First-principles data

r2SCAN+rVV10 with HSE06 band edges predicts that a zinc monovacancy in ZnHgMg<sub>2</sub>Se<sub>4</sub> (No. 121) (remark: further charges may be stable) has a zero phonon line (electron capture at charge -1) of 0.99 eV, a relaxation energy (electron capture at charge -1) of 0.50 eV, a mean phonon energy (electron capture at charge -1) of 21 meV, a lower bound on the Huang Rhys factor (electron capture at charge -1) of 24.0, a classical barrier to nonradiative capture (electron capture at charge -1) of 0.12 eV and an emission peak if radiative (electron capture at charge -1) of 0.49 eV.
DFT-r2SCAN gives TiTa6Rh (Amm2) a states at Fermi level with spin-orbit coupling of 0.90 per eV per atom and a cohesive energy with spin-orbit coupling of 7.06 eV/atom.
DFT-r2SCAN predicts that zirconium replacing titanium in CuMoTi (No. 129) (site fraction 1/8) has a density of states within about 0.4 eV of the Fermi level of 0.528 states/eV per atom.
RPA@PBEsol gives CuCoTi<sub>2</sub> (No. 123) (remark: doubtful: it includes the strain energy of another functional's geometry) a formation energy of -0.22 eV per atom.
DFT-r2SCAN predicts that Rh<sub>6</sub>Mn<sub>5</sub>Mg (No. 71) has a field gradient Vzz (Mg) of -0.20 ×10²¹ V/m², a field gradient's asymmetry (Mg) of 0.03, a quadrupole coupling size (Mg) of 0.966 MHz and a highest NQR line (Mg) of 0.290 MHz.
DFT-HSE06 predicts that LaRuIn5 (P4/mmm) has a lowest optical phonon at the zone centre (negative if imaginary) of 66.75 cm⁻¹.
r2SCAN+rVV10 shifted to the HSE06 gap predicts that ErBr3 (C2/m) has a refractive index at long wavelengths of 1.87, an electronic permittivity of 3.49, a refractive index at 589 nm of 1.91, a birefringence at long wavelengths of 0.027, a birefringence at 589 nm of 0.031 and a Abbe number of 29.
DFT-HSE06 predicts that SnIn<sub>2</sub>S<sub>5</sub> (No. 1) has a calculated band gap of 2.41 eV.
r2SCAN+rVV10 gives C<sub>27</sub>H<sub>28</sub>AsI<sub>2</sub>PPd (No. 1) a distance to the next valence band of 0.15 eV.
DFT-r2SCAN gives CuNa<sub>2</sub>SiS<sub>4</sub> (No. 82) a mean Bader basin volume (Na) of 9.9 Å³, a mean Bader basin volume (Cu) of 13.8 Å³, a mean Bader basin volume (Si) of 5.8 Å³ and a mean Bader basin volume (S) of 31.2 Å³.
r2SCAN+rVV10 shifted to the HSE06 gap predicts that VTiAt<sub>6</sub> (No. 162) has a refractive index at long wavelengths of 2.92, an electronic permittivity of 8.51, a refractive index at 589 nm of 2.61, a birefringence at long wavelengths of 0.650, a birefringence at 589 nm of 0.480 and an onset of direct absorption at 1 per μm of 1.32 eV.
DFT-r2SCAN gives paraelectric Al<sub>2</sub>BaO<sub>4</sub> a formation energy of -3.32 eV per atom. In experiments on Al2BaO4 (P63), the formation enthalpy is -2326 kJ/mol.
DFT-r2SCAN gives AlRh<sub>2</sub>Ti (No. 139) a volume of 14.0 Å³ per atom.
PBEsol+U gives aluminum replacing cobalt in Co<sub>2</sub>CdF<sub>6</sub> (No. 162) (site fraction 1/6) (remark: doubtful: the moment doesn't fit the electron count, so bands are partly filled on this k-mesh) a net spin moment of the cell of 15.04 μB and a largest spin moment on one atom of 2.835 μB.
r2SCAN+D3(BJ)-ATM predicts that a neutral indium-on-gallium antisite defect (site 1 of 3) in AlGa<sub>3</sub>In<sub>4</sub>As<sub>8</sub> (No. 6) (relative to the pure elements, supercell of 32 atoms) has a formation energy of 0.20 eV.
DFT-HSE06 gives La2FePtO6 (P-1) a calculated band gap of 2.16 eV.